When the lanthanum copper silicide La2CuSi2 (C2/m) is calculated with r2SCAN, the stiffness coefficient c11 is 118 GPa, the stiffness coefficient c12 is 31.8 GPa, the stiffness coefficient c13 is 35.2 GPa, the stiffness coefficient c22 is 100 GPa, the stiffness coefficient c23 is 30.6 GPa and the stiffness coefficient c33 is 136 GPa.
When Y2GeO5 (P2_1/c) is calculated with r2SCAN, the stiffness coefficient c11 is 215 GPa, the stiffness coefficient c12 is 117 GPa, the stiffness coefficient c13 is 44.1 GPa, the stiffness coefficient c22 is 269 GPa, the stiffness coefficient c23 is 93.4 GPa and the stiffness coefficient c33 is 190 GPa.
When Ba3Bi2O6 (P-1) is calculated with r2SCAN, the stiffness coefficient c24 is 6.0 GPa, the stiffness coefficient c25 is 1.2 GPa, the stiffness coefficient c26 is 1.6 GPa, the stiffness coefficient c34 is 2.5 GPa, the stiffness coefficient c35 is 1.9 GPa and the stiffness coefficient c36 is 1.4 GPa.
When TmNiC2 (Amm2) is calculated with r2SCAN, the stiffness coefficient c44 is 147 GPa, the stiffness coefficient c55 is 96.0 GPa and the stiffness coefficient c66 is 88.8 GPa.
When Mn4(P4O13)(PO4)(P2O7) (P-1) is calculated with r²SCAN+U, the stiffness coefficient c44 is 44.6 GPa, the stiffness coefficient c55 is 36.5 GPa, the stiffness coefficient c66 is 54.3 GPa, the stiffness coefficient c14 is -6.1 GPa, the stiffness coefficient c15 is -11.4 GPa and the stiffness coefficient c16 is 7.8 GPa.
We ran r2SCAN on intermetallic ScMgZnIn (Pmmm) and found that its stiffness coefficient c44 is 38.9 GPa, its stiffness coefficient c55 is 60.6 GPa and its stiffness coefficient c66 is 65.3 GPa.
When SbS (P-3m1) is calculated with r²SCAN+rVV10, the stiffness coefficient c11 is 92.9 GPa, the stiffness coefficient c12 is 32.6 GPa, the stiffness coefficient c13 is 23.1 GPa, the stiffness coefficient c33 is 26.8 GPa, the stiffness coefficient c44 is 18.3 GPa and the stiffness coefficient c14 is 10.3 GPa.
When intermetallic FeRuAl2 (P2/m) is calculated with r2SCAN, the stiffness coefficient c11 is 308 GPa, the stiffness coefficient c12 is 127 GPa, the stiffness coefficient c13 is 89.3 GPa, the stiffness coefficient c22 is 286 GPa, the stiffness coefficient c23 is 87.2 GPa and the stiffness coefficient c33 is 275 GPa.
We ran r2SCAN on V3WMn4 (Pmmm) and found that its stiffness coefficient c44 is 73.9 GPa, its stiffness coefficient c55 is 82.7 GPa and its stiffness coefficient c66 is 87.9 GPa.
We ran r2SCAN on intermetallic ZrTi4Mn (C2/m) and found that its stiffness coefficient c46 is -9.3 GPa.
When C8H10KNO6S (P-1) is calculated with r²SCAN+rVV10, the stiffness coefficient c44 is 4.9 GPa, the stiffness coefficient c55 is 9.3 GPa, the stiffness coefficient c66 is 5.2 GPa, the stiffness coefficient c14 is 2.5 GPa, the stiffness coefficient c15 is 1.7 GPa and the stiffness coefficient c16 is -0.5 GPa.
When TiNbO4 (C2/m) is calculated with r²SCAN+U, the stiffness coefficient c11 is 238 GPa, the stiffness coefficient c12 is 132 GPa, the stiffness coefficient c13 is 101 GPa, the stiffness coefficient c22 is 326 GPa, the stiffness coefficient c23 is 89.4 GPa and the stiffness coefficient c33 is 293 GPa.